Simulation summary

At the Stillinger-Weber (force field) level, Zn3CdSe3Te [R3m] shows a cell volume V (hexagonal axes) of 609.9 Å³, a number of formula units Z of 3 and a volume per atom of 25.41 Å³.
According to r2SCAN+rVV10, demicheleite-(Br) (BiSBr) [Pnma] has a cell volume V of 328.2 Å³ and a number of atoms in the cell of 12.
According to r²SCAN, AgBiP2Se6 [R3] has a cell volume V (hexagonal axes, 30 atoms) of 815.1 Å³.
According to MACE-MPA-0 (machine-learned potential), PbMgCa2Ge2 [P-4m2] has a cell volume V of 168.7 Å³ and a number of atoms in the cell of 6.
At the r²SCAN level, TaHfBaRbO6 [Cmcm] shows a cell volume V of 596.8 Å³ and a number of formula units Z of 4.
According to GGA-PBE, ZnMg5Se6 [Cmmm] has a cell volume V of 495.1 Å³ and a number of atoms in the cell of 24.
According to r²SCAN, Rh6CrY [P4/mmm] has a cell volume V of 117.4 Å³ and a number of atoms in the cell of 8.
At the r2SCAN+rVV10 level, RuCu2S3 [Pc] shows a cell volume V (Z = 8) of 701.3 Å³ and a volume per atom of 14.61 Å³.
At the r²SCAN level, CaMn2As2 [P-3m1] (remark: not the ground state) shows a cell volume V (Z = 1) of 112.4 Å³.
At the PET-OMAD-S (machine-learned potential) level, MgTi2O4 [Cmcm] shows a cell volume V of 269.5 Å³ and a number of atoms in the cell of 28.
According to HSE12s, Al3CuY2 [Cm] has a cell volume V of 246.6 Å³ and a number of atoms in the cell of 12.
According to HSE, Li2Tl2SSe3 [C2] has a cell volume V (16 atoms) of 420.8 Å³.
At the GGA-PBEsol level, BiSrBaF2 [I4mm] shows a cell volume V (10 atoms) of 251.9 Å³.
According to PET-OMat-S (machine-learned potential), Ni6ZrGe3Si3 [P-6m2] has a cell volume V of 169.0 Å³ and a number of atoms in the cell of 13.
At the GGA-PBEsol level, HfNi6Zn [P-6m2] shows a cell volume V (8 atoms) of 94.01 Å³.
According to MACE-MPA-0 (machine-learned potential), IrPtRu2Si4 [Pm] has a cell volume V (Z = 1) of 114.5 Å³ and a volume per atom of 14.31 Å³.
At the GGA-PBEsol level, fcc Al shows a cell volume V (4 atoms) of 64.73 Å³ and a volume per atom of 16.18 Å³.
At the rigid-ion Morse (force field) level, ZrSiO4 [Pmma] shows a cell volume V (Z = 2) of 289.6 Å³ and a volume per atom of 24.13 Å³.
At the PET-MAD-S 1.6 (machine-learned potential) level, ZrInAgTe3 [P21/m] shows a cell volume V of 358.4 Å³, a number of formula units Z of 2 and a volume per atom of 29.87 Å³.
At the r²SCAN level, VMg2N3 [P-1] shows a cell volume V (Z = 2) of 116.4 Å³ and a volume per atom of 9.700 Å³.
According to r²SCAN, MgLi2Si [F-43m] has a cell volume V of 256.5 Å³, a number of formula units Z of 4 and a volume per atom of 16.03 Å³.
At the r²SCAN level, Ta2MgSr3O9 [P-3c1] shows a cell volume V of 384.0 Å³, a number of formula units Z of 2 and a volume per atom of 12.80 Å³.
According to r²SCAN, USrO4 [Pbcm] has a cell volume V of 358.6 Å³ and a number of formula units Z of 4.
At the GGA-PBEsol level, ThSi2-type USi2 shows a cell volume V of 209.5 Å³ and a number of atoms in the cell of 12.
At the MACE-MPA-0 (machine-learned potential) level, Mg3Zn2Se5 [Immm] shows a cell volume V of 404.3 Å³ and a number of formula units Z of 2.
At the GGA-PBEsol level, cubic CsPbBr3 [Pm-3m] shows a cell volume V of 201.9 Å³ and a number of atoms in the cell of 5.
At the r²SCAN level, Sn4HfZr3S12 [Pm] shows a cell volume V of 496.6 Å³ and a number of formula units Z of 1.
According to r2SCAN+rVV10, MgGe3Te4 [Cm] has a cell volume V of 428.2 Å³, a number of formula units Z of 2 and a volume per atom of 26.76 Å³.
According to HSE, Y2O2Te [I4/mmm] has a cell volume V (Z = 2) of 190.7 Å³.
According to r²SCAN, InPt3 [R-3m] has a cell volume V (hexagonal axes, 12 atoms) of 194.1 Å³.
At the r²SCAN level, YMn2Si2 [Fmmm] shows a cell volume V of 316.2 Å³ and a number of atoms in the cell of 20.
At the SevenNet-0+D3(BJ) (machine-learned potential) level, Cu2TeCl6 [R-3] shows a cell volume V (hexagonal axes) of 642.6 Å³ and a number of atoms in the cell of 27.